{"formula": "DyCo2Ge2", "sg": "#139", "xc": "PBEsol", "unit cell volume (Z = 2) [Å³]": 151.8, "volume per atom [Å³]": 15.18}
{"formula": "BiAsS3", "sg": "Pnma", "xc": "PBEsol", "unit cell volume [Å³]": 451.5, "number of atoms in the cell": 20}
{"formula": "SrAg2Ga2", "sg": "#139", "xc": "mBEEF", "unit-cell volume [Å³]": 222.1, "number of formula units Z": 2}
{"formula": "La2Ga3Al3", "sg": "#187", "xc": "r2SCAN", "volume of the unit cell [Å³]": 175.2, "number of atoms in the cell": 8, "volume per atom [Å³]": 21.90}